Calculated properties

According to r2SCAN+rVV10, C$_{20}$H$_{16}$F$_{2}$Ge in Cc has a unit cell volume (Z = 4) of 1608 Å³. According to PET-OMAD-S (machine-learned potential), AsBe$_{2}$CaP in I4mm has a unit cell volume of 160.5 Å³ and a number of formula units Z of 2. At the r2SCAN level, B$_{3}$NaO$_{5}$ in I$\bar{4}$2d shows a unit cell volume (72 atoms) of 972.0 Å³. At the PBEsol level, TiNi2Sb in P63/mmc shows a unit cell volume of 114.5 Å³ and a number of formula units Z of 2. According to PBEsol, K2Be2PAs in P-6m2 has a unit cell volume (6 atoms) of 127.6 Å³ and a volume per atom of 21.26 Å³. At the PBEsol level, Hf2TaNi2Si3 in Cm shows a unit cell volume (Z = 4) of 460.7 Å³. According to PBEsol, C$_{3}$Si$_{2}$Ti in P3m1 has a unit cell volume of 134.0 Å³, a number of atoms in the cell of 12 and a volume per atom of 11.16 Å³. At the r2SCAN level, AgMnOS in P4/nmm shows a unit cell volume (8 atoms) of 129.7 Å³. According to r2SCAN, Ir$_{3}$O$_{8}$W in Immm has a unit cell volume (Z = 2) of 260.6 Å³. According to PET-OMAD-S+D3(BJ) (machine-learned potential), F$_{14}$N$_{2}$Pd in I4/m has a unit cell volume (34 atoms) of 448.7 Å³. According to r2SCAN+rVV10, AlGa$_{2}$In$_{3}$Se$_{6}$ in Cm (remark: doubtful: it relaxed to a cell whose proportions differ from the given one's by over 8%) has a unit cell volume of 616.9 Å³ and a number of atoms in the cell of 24. At the BLYP level, AgPd$_{2}$Sn$_{2}$ in P3m1 shows a unit cell volume of 108.5 Å³, a number of formula units Z of 1 and a volume per atom of 21.70 Å³. According to MACE-MPA-0 (machine-learned potential), CsCuNa$_{4}$O$_{2}$Se in P4/mmm has a unit cell volume of 215.5 Å³ and a number of atoms in the cell of 9. According to r2SCAN, HfO$_{4}$Zn$_{2}$ in Cc has a unit cell volume of 1688 Å³ and a number of formula units Z of 20. According to SevenNet-0 (machine-learned potential), BrClNa$_{2}$ in R$\bar{3}$m has a unit cell volume (hexagonal axes) of 302.5 Å³, a number of formula units Z of 3 and a volume per atom of 25.21 Å³. At the PBEsol level, Co$_{3}$FeMn$_{2}$P$_{3}$ in Amm2 shows a unit cell volume of 193.1 Å³ and a number of formula units Z of 2. According to SevenNet-l3i5 (machine-learned potential), Al$_{4}$Ir$_{3}$Pt$_{9}$ in Amm2 has a unit cell volume (32 atoms) of 476.2 Å³. At the r2SCAN level, GeN$_{8}$Sn$_{5}$ in F$\bar{4}$3m shows a unit cell volume of 709.2 Å³ and a number of formula units Z of 4. According to PBEsol, Co$_{4}$GePtSi$_{4}$V$_{2}$ in I4mm has a unit cell volume of 278.4 Å³ and a number of atoms in the cell of 24. At the PBEsol level, Ca$_{2}$Pb in Pnma shows a unit cell volume (12 atoms) of 368.7 Å³ and a volume per atom of 30.73 Å³. According to BEEF-vdW, Nd2AlNO3 in I4mm has a unit cell volume (Z = 2) of 175.7 Å³ and a volume per atom of 12.55 Å³. At the PET-MAD-S 1.6 (machine-learned potential) level, Cu$_{10}$GeSn in C2/m shows a unit cell volume of 303.9 Å³ and a number of atoms in the cell of 24. According to r2SCAN+rVV10, FeGaN2 in I-42d has a unit cell volume (16 atoms) of 179.8 Å³ and a volume per atom of 11.24 Å³. According to r2SCAN, Sc$_{2}$Sn$_{5}$ in Pmmn has a unit cell volume of 338.5 Å³ and a number of formula units Z of 2.